At the r2SCAN level, BaMgPdGe$_2$ (space group I$\bar{4}$m2, no. 119) shows a germanium electric field gradient (V$_{zz}$) of -9.36 ×10²¹ V/m², an EFG asymmetry parameter η at the Ge site of 0.53, a modulus of the germanium nuclear quadrupole coupling e²Qq/h of 44.3 MHz and a highest ν$_{NQR}$(Ge) of 7.22 MHz.